{"compound": "NbPdTe5", "space_group": "Pmma", "system": "V_Nb (q = 0), Nb-rich", "method": "r²SCAN+rVV10", "E_f [eV]": 4.18}
{"compound": "Dy(SeO3)Cl", "space_group": "Pnma", "system": "V_Dy (q = 0), Dy-rich", "method": "r²SCAN", "E_f [eV]": 14.79}
{"compound": "MgSnSi2O6", "space_group": "C2/c", "system": "Mg_Sn (q = 0), 60-atom cell, from the pure elements", "method": "HSE06", "E_f [eV]": -3.06}
{"compound": "Sc3Rh2Ag", "space_group": "P4/mmm", "system": "V_Ag (q = 0), 24-atom cell, from the pure elements", "method": "BLYP", "remark": "doubtful: it includes the strain energy of another functional's geometry", "E_f [eV]": 0.75}
{"compound": "ordered Ga0.375Al0.625Sb", "space_group": "R3m", "system": "V_Ga (q = 0) (site 3 of 3), 48-atom cell, from the pure elements", "method": "HSE06", "remark": "doubtful: it includes the strain energy of another functional's geometry", "E_f [eV]": 3.18}
{"compound": "MgHg2Se3", "space_group": "Imm2", "system": "V_Se (q = 0), Se-rich", "method": "r²SCAN+rVV10", "E_f [eV]": 1.90}
{"compound": "Sb2SSeTe", "system": "Se_S (q = 0) (site 2 of 2) in a sheet, 20-atom cell, from the pure elements", "method": "HSE06", "remark": "doubtful: it includes the strain energy of another functional's geometry", "E_f [eV]": -0.07}
{"compound": "Sc3In5", "space_group": "Cmmm", "system": "V_In (q = 0) (site 1 of 3), 32-atom cell, Sc-rich", "method": "SCAN+rVV10", "remark": "doubtful: it includes the strain energy of another functional's geometry", "E_f [eV]": 0.25}
{"compound": "ScIr3B2", "space_group": "P6/mmm", "system": "V_B (q = 0), B-rich", "method": "r²SCAN", "remark": "Another defect let the crystal relax to a form that is 3 meV per atom lower, so the crystal may be unstable, though in a metal so small a gain may come from the sampling of k-points", "E_f [eV]": -0.17}
{"compound": "GaAl3N4", "space_group": "Pmn21", "system": "neutral Ga vacancy, Ga-rich", "method": "r²SCAN", "E_f [eV]": 7.56}
{"compound": "Zr5Al4", "space_group": "P63/mcm", "system": "V_Al (q = 0), site 2b at 0 0 0, Al-rich", "method": "r²SCAN", "E_f [eV]": 1.45}
{"compound": "Al2B2P3Sb", "space_group": "R3m", "system": "P_Al (q = 0) (3-fold site), 32-atom cell, from the pure elements", "method": "MACE-MPA-0 (machine-learned potential)", "E_f [eV]": 1.64}
{"compound": "Na2MnSiSe4", "space_group": "P-4", "system": "neutral Si-on-Mn antisite (site 2 of 2), 32-atom cell, from the pure elements", "method": "PBEsol", "E_f [eV]": 1.54}
{"compound": "YZr5N4", "space_group": "C2/m", "system": "neutral N vacancy, N-rich", "method": "r²SCANh", "E_f [eV]": 4.23}
{"compound": "La2PdSi3", "space_group": "Fmmm", "system": "neutral Si-on-Pd antisite, 24-atom cell, from the pure elements", "method": "r²SCAN+SOC", "remark": "doubtful: it includes the strain energy of another functional's geometry", "E_f [eV]": 1.38}
{"compound": "Ca2TiRh4As3", "space_group": "P-4m2", "system": "neutral Rh interstitial, 30-atom cell, from the pure elements", "method": "LDA", "remark": "doubtful: it includes the strain energy of another functional's geometry", "E_f [eV]": 1.10}